Computed values

formula  symmetry  method  BSE refractive index at 589 nm
AlSnO3  P-31m, #162  HSE06+BSE  2.120